Ga2At3 (space group I41/amd) / r2SCAN (remark: doubtful) / formation energy per atom -0.3 eV per atom
PmPr2K3Se6 (space group C2/m) / HSE06 (remark: 4f levels left out) / theoretical bandgap energy 2.6 eV
Cu2SiSe2S (space group Cmc21) / r2SCAN, quasi-harmonic to first order / mean linear thermal expansion coefficient at 300 K from r2SCAN 11.5 10⁻⁶/K / average linear thermal expansion coefficient from 300 to 1000 K calculated with r2SCAN 12.3 10⁻⁶/K / average Grüneisen parameter at 300 K (r2SCAN) 1.34 / constant-volume thermal pressure coefficient at 300 K from the r2SCAN functional 2.57 MPa/K
low-temperature Ir2LaSi2 / r2SCAN / modulus of rigidity (G) 108 GPa / Young's modulus of elasticity 264 GPa / transverse contraction ratio 0.22 / crystallographic density D_x 10.9 g/cm3 / incompressibility K 149 GPa / A_U 0.42
Sn2PtCa (space group Cmcm) / r2SCAN / unscreened intraband plasma energy 4.62 eV / smallest eigenvalue of the unscreened plasma frequency tensor 4.39 eV / lowest plasmon energy ħω_pl 13.43 eV / solar-weighted absorptance of an optically thick sample 44 % / visible transmittance T_vis at a film thickness of 10 nm 24 % / width of the hyperbolic region 0.00 eV
Ga2InAgLa (space group C2) / SevenNet-0 (machine-learned potential) / highest phonon frequency at q = 0 for the cell used in the calculation 205.3 cm-1
SnZr2S6 (space group P-3m1), neutral antisite Sn on the S sublattice (site 2 of 3), 36-atom supercell, referenced to the pure elements / PET-OMat-S+D3(BJ) (machine-learned potential) / formation energy 1.7 eV
In2HfSc5 (space group Pbam) / r2SCAN / absolute value of the spin moment μ_S at the Sc site (SOC included) 0.50 μB / absolute value of the spin moment μ_S at the Hf site (SOC included) 0.63 μB / total m_s (with SOC) 4.30 μB per formula unit